## LaNb2O6 (space group C2/m, monoclinic)
SevenNet-l3i5 (machine-learned potential) results
volume of the conventional unit cell (Z = 2): 264.9 Å³
volume per atom: 14.72 Å³

## Ga2BAs2Sb (space group Imm2, orthorhombic)
DFT-PBEsol results
volume of the conventional unit cell (Z = 2): 250.7 Å³

## Ba3Zn2P4 (space group C2/m, monoclinic)
r2SCAN+D3(BJ)-ATM results
volume of the conventional unit cell (Z = 2): 459.0 Å³

## Ti3NbCo12 (space group Cmmm, orthorhombic)
PET-OMat-S (machine-learned potential) results
volume of the conventional unit cell (32 atoms): 371.0 Å³
volume per atom: 11.59 Å³